Simulation summary

Calculations on hexagonal platinum monosilicide (space group #186) with PET-MAD-S 1.6 (machine-learned potential) (remark: doubtful: it relaxed to a cell whose proportions differ from the given one's by over 8%) yield a cell volume V of 78.51 Å³ and a number of formula units Z of 2.
With r2SCAN, we obtain for tetragonal KAuCd$_3$ (space group #107) a cell volume V of 267.6 Å³, a number of formula units Z of 2 and a volume per atom of 26.76 Å³.
With r2SCAN, we obtain for orthorhombic CaAgF$_3$ (space group #62) a cell volume V (Z = 4) of 301.0 Å³.
With r2SCAN, we obtain for monoclinic Mg$_2$Ag$_3$Ga$_2$ (space group #12) a cell volume V (Z = 2) of 260.7 Å³ and a volume per atom of 18.62 Å³.
With vdW-DF2, we obtain for Mg6ZrO8 (space group Fm-3m) a cell volume V of 665.7 Å³, a number of formula units Z of 4 and a volume per atom of 11.10 Å³.
With PBEsol, we obtain for OsO2 (space group P42/mnm) a cell volume V of 63.82 Å³ and a number of atoms in the cell of 6.
With LDA, we obtain for wurtzite gallium(III) nitride (space group #186) a cell volume V of 44.66 Å³ and a number of formula units Z of 2.
With r2SCAN, we obtain for trigonal Ag$_3$In$_2$ (space group #164) a cell volume V (Z = 1) of 105.5 Å³.
With BEEF-vdW, we obtain for PdCu6Al7 (space group P2/m) a cell volume V of 191.5 Å³, a number of atoms in the cell of 14 and a volume per atom of 13.68 Å³.
Calculations on trigonal In$_3$Al$_2$BP$_6$ (space group #156) with GFN1-xTB (tight binding) yield a cell volume V of 269.6 Å³ and a number of formula units Z of 1.
Calculations on monoclinic KPbPu$_2$Cl$_8$ (space group #10) with r²SCAN+U yield a cell volume V (Z = 1) of 392.3 Å³.
Calculations on Ta4WC4 (space group Pnma) with r2SCAN yield a cell volume V (Z = 4) of 423.7 Å³.
Calculations on orthorhombic AlB$_3$N$_4$ (space group #25) with LDA yield a cell volume V (Z = 1) of 77.25 Å³ and a volume per atom of 9.657 Å³.
With r2SCAN, we obtain for orthorhombic Hf$_3$BN$_2$ (space group #63) a cell volume V of 288.2 Å³ and a number of atoms in the cell of 24.
Calculations on AgLiIn2Se4 (space group I-4) with MACE-MPA-0 (machine-learned potential) yield a cell volume V (16 atoms) of 447.5 Å³.
Calculations on PtNO2F6 (space group Cmmm) with r²SCAN+D3(BJ) yield a cell volume V of 254.4 Å³ and a number of formula units Z of 2.